When FeRbI3 in #194 (parallel spin configuration) is calculated with r²SCAN, the net magnetic moment is 0.80 μB/atom.